Simulation summary

We ran DFT (r2SCAN) on La3PdPt2Sn3 (P-62m) and found that its crystal density is 9.77 g/cm3, its crystal binding energy relative to isolated atoms is 5.22 eV/atom and its density of states at the Fermi level is 0.337 per eV per atom.
We ran DFT (r2SCAN) on ScAuSi (P-6m2) and found that its crystal density is 8.46 g/cm3, its crystal binding energy relative to isolated atoms is 4.84 eV/atom and its density of states at the Fermi level is 0.12 per eV per atom.
We ran DFT (r2SCAN) on NaMnGe2O6 (C2/c) and found that its crystal density is 4.57 g/cm3, its formation energy ΔEcp relative to the most competing phases is 4 meV per atom and its crystal binding energy relative to isolated atoms is 4.85 eV/atom.
When PdPtF8 (C2) is calculated with DFT (r2SCAN), the crystal density is 5.97 g/cm3, the formation energy ΔEcp relative to the most competing phases is -8 meV per atom and the crystal binding energy relative to isolated atoms is 3.09 eV/atom.
We ran r2SCAN+U on BaMnIrO6 (Ima2) and found that its crystal density is 6.58 g/cm3 and its density of states at the Fermi level is 0.31 per eV per atom.
When PSO2F5 (P1) is calculated with r2SCAN+D4, the crystal density is 2.42 g/cm3 and the formation energy ΔEcp relative to the most competing phases is 20 meV per atom.
When InPS4 (I-4) is calculated with optB86b-vdW, the crystal density is 3.14 g/cm3 and the formation energy ΔEcp relative to the most competing phases is 1 meV per atom. As measured, it has a density of 3.16 g/cm³ (tetragonal).
When Ta4Ni5Ge5 (I-4) is calculated with r2SCAN+rVV10, the crystal density is 10.22 g/cm3, the formation energy ΔEcp relative to the most competing phases is 99 meV per atom and the crystal binding energy relative to isolated atoms is 5.94 eV/atom.
When Tl3OBr (Pmma) is calculated with r2SCAN+rVV10, the crystal density is 8.87 g/cm3, the formation energy ΔEcp relative to the most competing phases is 17 meV per atom and the crystal binding energy relative to isolated atoms is 3.05 eV/atom.
When τ-boride Hf2Ni21B6 is calculated with DFT (r2SCAN), the crystal density is 9.55 g/cm3, the formation energy ΔEcp relative to the most competing phases is -14 meV per atom, the crystal binding energy relative to isolated atoms is 5.47 eV/atom and the density of states at the Fermi level is 0.66 per eV per atom.
We ran DFT (r2SCAN) on BaPdH3 (I4/mcm) and found that its crystal density is 6.22 g/cm3, its formation energy ΔEcp relative to the most competing phases is -30 meV per atom, its crystal binding energy relative to isolated atoms is 3.19 eV/atom and its density of states at the Fermi level is 0.16 per eV per atom.
We ran DFT (PBE) on Sc2CF2 MXene and found that its crystal density is 3.35 g/cm3 and its crystal binding energy relative to isolated atoms is 6.13 eV/atom.
When CsYS2 (R-3m) is calculated with DFT (r2SCAN), the crystal density is 4.07 g/cm3 and the crystal binding energy relative to isolated atoms is 4.82 eV/atom.
We ran r2SCAN+rVV10 on CuGaI2Br2 (P-4) and found that its crystal density is 4.76 g/cm3, its formation energy ΔEcp relative to the most competing phases is 3 meV per atom and its crystal binding energy relative to isolated atoms is 2.77 eV/atom.
When EuNi2 (P63/mmc) is calculated with DFT (r2SCAN), the crystal density is 9.40 g/cm3, the formation energy ΔEcp relative to the most competing phases is 27 meV per atom, the crystal binding energy relative to isolated atoms is 3.95 eV/atom and the density of states at the Fermi level is 1.26 per eV per atom.
We ran DFT (r2SCAN) on CuAlSi2O6 (C2/c) and found that its crystal density is 4.04 g/cm3, its formation energy ΔEcp relative to the most competing phases is 105 meV per atom and its crystal binding energy relative to isolated atoms is 6.01 eV/atom.
We ran DFT (r2SCAN) on half-Heusler NbRuSb (F-43m) and found that its crystal density is 8.96 g/cm3 and its crystal binding energy relative to isolated atoms is 5.62 eV/atom.
When Pt2In3Al (I-42d) is calculated with DFT (PBEsol), the crystal density is 10.32 g/cm3 and the density of states at the Fermi level is 0.39 per eV per atom.
When Ra2AuSb (Fm-3m) is calculated with DFT (r2SCAN), the crystal density is 8.39 g/cm3, the formation energy ΔEcp relative to the most competing phases is 6 meV per atom and the crystal binding energy relative to isolated atoms is 3.23 eV/atom.
When Rb2Pt (Fm-3m) is calculated with r2SCAN+rVV10, the crystal density is 5.19 g/cm3, the formation energy ΔEcp relative to the most competing phases is 157 meV per atom and the crystal binding energy relative to isolated atoms is 2.55 eV/atom.
When NaMnP (P4/nmm) is calculated with DFT (r2SCAN), the crystal density is 3.22 g/cm3 and the crystal binding energy relative to isolated atoms is 3.28 eV/atom. In experiments on it, the density is 3.13 g/cm³ (Cu2Sb type, measured density).
When orthorhombic chromium monoboride is calculated with DFT (r2SCAN), the crystal density is 6.31 g/cm3, the formation energy ΔEcp relative to the most competing phases is 6 meV per atom, the crystal binding energy relative to isolated atoms is 5.26 eV/atom and the density of states at the Fermi level is 0.53 per eV per atom. In the lab, it shows a density of 6.1 g/cm³ (δ, orthorhombic).
We ran DFT (r2SCAN) on alpha-copper(I) gallium oxide (NM calculation) and found that its crystal density is 6.30 g/cm3 and its crystal binding energy relative to isolated atoms is 4.61 eV/atom. Experiment gives CuGaO2 (R-3m) a density of 6.034 g/cm³ (X-ray).
When Cu2TiBr6 (P-3) is calculated with DFT (r2SCAN), the crystal density is 4.44 g/cm3 and the crystal binding energy relative to isolated atoms is 3.16 eV/atom.
When GdCuO3 (R-3c) is calculated with DFT (r2SCAN), the crystal density is 8.24 g/cm3, the formation energy ΔEcp relative to the most competing phases is 44 meV per atom and the crystal binding energy relative to isolated atoms is 5.49 eV/atom.
We ran DFT (PBE) on SnWO4 (tin(II) tungstate) (P3121) and found that its crystal density is 4.44 g/cm3, its formation energy ΔEcp relative to the most competing phases is 17 meV per atom and its crystal binding energy relative to isolated atoms is 5.89 eV/atom.
When CsAu4Ge (Cmcm) (no spin) is calculated with DFT (r2SCAN), the crystal density is 11.47 g/cm3, the crystal binding energy relative to isolated atoms is 3.15 eV/atom and the density of states at the Fermi level is 0.37 per eV per atom.
We ran DFT (r2SCAN) on Li2MgS2 (Pna21) and found that its crystal density is 1.89 g/cm3, its formation energy ΔEcp relative to the most competing phases is 104 meV per atom and its crystal binding energy relative to isolated atoms is 3.63 eV/atom.
When S2Br2 (sulfur monobromide) (Aea2) is calculated with r2SCAN+rVV10, the crystal density is 3.08 g/cm3, the formation energy ΔEcp relative to the most competing phases is 19 meV per atom and the crystal binding energy relative to isolated atoms is 2.31 eV/atom.
We ran r2SCAN+rVV10 on RbSnCl2F (Cmcm) and found that its crystal density is 3.27 g/cm3, its formation energy ΔEcp relative to the most competing phases is 78 meV per atom and its crystal binding energy relative to isolated atoms is 3.53 eV/atom.
When HfPtGe (Pnma) is calculated with DFT (r2SCAN), the crystal density is 14.71 g/cm3, the formation energy ΔEcp relative to the most competing phases is 108 meV per atom, the crystal binding energy relative to isolated atoms is 6.27 eV/atom and the density of states at the Fermi level is 0.05 per eV per atom.
When ZnAl2SiP4 (I-42m) is calculated with r2SCAN+rVV10, the crystal density is 2.87 g/cm3 and the crystal binding energy relative to isolated atoms is 4.08 eV/atom.